Simulation summary

[r2SCAN+SOC] Ba3SrY2Sb2O12 (space group R3): valence spin splitting = 0.00 meV, conduction spin splitting = 0.00 meV
[r2SCAN+SOC] pyrochlore-type In2O7Pd2: valence spin splitting = 0.00 meV, valence spin splitting coefficient α = 0.00 eV Å, conduction spin splitting = 0.00 meV, conduction spin splitting coefficient α = 0.00 eV Å